r2SCAN+SOC predicts that conduction electrons in Bi$_2$Ca$_2$Ba [P-3m1, #164] (remark: The undoped crystal's own electrons and holes change the coefficient by 10 μV/K or more up to 10¹⁸ per cm³ at 900 K, and the second set's often at heavier doping and lower temperature too. Those values hang on the gap, and on giving electrons and holes the same relaxation time. r2SCAN usually makes a gap too narrow. HSE06 gives these bands a gap of 1.18 eV) has a highest power factor normalised by the relaxation time at room temperature of 13 ×10¹⁰ W/(m K² s), a highest power factor normalised by the relaxation time at 600 K of 33 ×10¹⁰ W/(m K² s) and a highest power factor normalised by the relaxation time at 900 K of 50 ×10¹⁰ W/(m K² s).
r2SCAN+SOC predicts that hole carriers in NbLu$_3$O$_7$ [P-1, #2] has a highest power factor normalised by the relaxation time at room temperature of 7.2 ×10¹⁰ W/(m K² s), a highest power factor normalised by the relaxation time at 600 K of 9.4 ×10¹⁰ W/(m K² s) and a highest power factor normalised by the relaxation time at 900 K of 9.4 ×10¹⁰ W/(m K² s).
r2SCAN+SOC gives holes in KReO4 [I41/a] (remark: The holes are so heavy that they may hop rather than move in bands, which the calculation assumes) a highest power factor normalised by the relaxation time at room temperature of 12 ×10¹⁰ W/(m K² s), a highest power factor normalised by the relaxation time at 600 K of 14 ×10¹⁰ W/(m K² s) and a highest power factor normalised by the relaxation time at 900 K of 14 ×10¹⁰ W/(m K² s).
r2SCAN+SOC predicts that conduction electrons in Sn$_3$In$_2$S$_7$ [P2$_1$/m, #11] (remark: The undoped crystal's own electrons and holes change the coefficient by 10 μV/K or more up to 10¹⁸ per cm³ at 600 K and up to 10¹⁹ at 900 K, and the second set's often at heavier doping and lower temperature too. Those values hang on the gap, and on giving electrons and holes the same relaxation time. r2SCAN usually makes a gap too narrow. HSE06 gives these bands a gap of 1.02 eV) has a highest power factor normalised by the relaxation time at room temperature of 9.9 ×10¹⁰ W/(m K² s), a highest power factor normalised by the relaxation time at 600 K of 19 ×10¹⁰ W/(m K² s) and a highest power factor normalised by the relaxation time at 900 K of 23 ×10¹⁰ W/(m K² s).
r2SCAN+SOC predicts that conduction electrons in SnSe$_5$ [C2/m, #12] (remark: The undoped crystal's own electrons and holes change the coefficient by 10 μV/K or more up to 10¹⁸ per cm³ at 600 K and up to 10¹⁹ at 900 K, and the second set's often at heavier doping and lower temperature too. Those values hang on the gap, and on giving electrons and holes the same relaxation time. r2SCAN usually makes a gap too narrow. HSE06 gives these bands a gap of 0.76 eV) has a highest power factor normalised by the relaxation time at room temperature with a Seebeck coefficient of magnitude no less than 100 microvolts per K of 5.3 ×10¹⁰ W/(m K² s) and a highest power factor normalised by the relaxation time at 600 K with a Seebeck coefficient of magnitude no less than 100 microvolts per K of 26 ×10¹⁰ W/(m K² s).
r2SCAN+SOC gives hole carriers in hexagonal dysprosium(III) oxide a highest power factor normalised by the relaxation time at room temperature of 13 ×10¹⁰ W/(m K² s), a highest power factor normalised by the relaxation time at 600 K of 38 ×10¹⁰ W/(m K² s) and a highest power factor normalised by the relaxation time at 900 K of 60 ×10¹⁰ W/(m K² s).
r2SCAN+SOC gives conduction electrons in ZrInAgS$_4$ [Imma, #74] (remark: The undoped crystal's own electrons and holes change the coefficient by 10 μV/K or more up to 10¹⁸ per cm³ at 900 K, and the second set's often at heavier doping and lower temperature too. Those values hang on the gap, and on giving electrons and holes the same relaxation time. r2SCAN usually makes a gap too narrow. HSE06 gives these bands a gap of 1.45 eV) a highest power factor normalised by the relaxation time at room temperature of 7.1 ×10¹⁰ W/(m K² s), a highest power factor normalised by the relaxation time at 600 K of 18 ×10¹⁰ W/(m K² s) and a highest power factor normalised by the relaxation time at 900 K of 29 ×10¹⁰ W/(m K² s).
HSE06 gives hole carriers in hexagonal erbium(III) hydride a highest power factor normalised by the relaxation time at room temperature of 2.4 ×10¹⁰ W/(m K² s), a highest power factor normalised by the relaxation time at 600 K of 6.7 ×10¹⁰ W/(m K² s) and a highest power factor normalised by the relaxation time at 900 K of 12 ×10¹⁰ W/(m K² s).
HSE06+SOC gives holes in BaIrP [P213] a highest power factor normalised by the relaxation time at room temperature of 0.35 ×10¹⁰ W/(m K² s), a highest power factor normalised by the relaxation time at 600 K of 1.3 ×10¹⁰ W/(m K² s) and a highest power factor normalised by the relaxation time at 900 K of 2.3 ×10¹⁰ W/(m K² s).
HSE06+SOC gives electrons in Cd2TeS [R3m] a highest power factor normalised by the relaxation time at room temperature of 1.4 ×10¹⁰ W/(m K² s), a highest power factor normalised by the relaxation time at 600 K of 3.9 ×10¹⁰ W/(m K² s) and a highest power factor normalised by the relaxation time at 900 K of 7.2 ×10¹⁰ W/(m K² s).
r2SCAN+SOC predicts that hole carriers in WBa$_2$O$_3$F$_4$ [Cc, #9] (remark: The holes are so heavy that they may hop rather than move in bands, which the calculation assumes) has a highest power factor normalised by the relaxation time at room temperature of 6.0 ×10¹⁰ W/(m K² s), a highest power factor normalised by the relaxation time at 600 K of 6.8 ×10¹⁰ W/(m K² s) and a highest power factor normalised by the relaxation time at 900 K of 7.1 ×10¹⁰ W/(m K² s).
HSE06+SOC predicts that conduction electrons in WNa$_6$P$_4$ [P6$_3$mc, #186] has a highest power factor normalised by the relaxation time at room temperature of 10 ×10¹⁰ W/(m K² s), a highest power factor normalised by the relaxation time at 600 K of 18 ×10¹⁰ W/(m K² s) and a highest power factor normalised by the relaxation time at 900 K of 21 ×10¹⁰ W/(m K² s).
r2SCAN+SOC gives electrons in LaTaS4 [I41/amd] a highest power factor normalised by the relaxation time at room temperature of 3.8 ×10¹⁰ W/(m K² s), a highest power factor normalised by the relaxation time at 600 K of 10 ×10¹⁰ W/(m K² s) and a highest power factor normalised by the relaxation time at 900 K of 16 ×10¹⁰ W/(m K² s).
HSE06+SOC predicts that conduction electrons in dilithium hexafluorozirconate (Li$_2$ZrF$_6$) [C2/c, #15] (remark: The electrons are so heavy that they may hop rather than move in bands, which the calculation assumes) has a highest power factor normalised by the relaxation time at room temperature of 8.4 ×10¹⁰ W/(m K² s), a highest power factor normalised by the relaxation time at 600 K of 7.9 ×10¹⁰ W/(m K² s) and a highest power factor normalised by the relaxation time at 900 K of 6.8 ×10¹⁰ W/(m K² s).
r2SCAN+SOC predicts that electrons in NaCaSiO3(OH) [P21] has a highest power factor normalised by the relaxation time at room temperature of 2.8 ×10¹⁰ W/(m K² s), a highest power factor normalised by the relaxation time at 600 K of 8.0 ×10¹⁰ W/(m K² s) and a highest power factor normalised by the relaxation time at 900 K of 14 ×10¹⁰ W/(m K² s).
HSE06+SOC predicts that holes in Ba3SrSi8O8N8 [P1] has a highest power factor normalised by the relaxation time at room temperature of 3.7 ×10¹⁰ W/(m K² s), a highest power factor normalised by the relaxation time at 600 K of 8.5 ×10¹⁰ W/(m K² s) and a highest power factor normalised by the relaxation time at 900 K of 14 ×10¹⁰ W/(m K² s).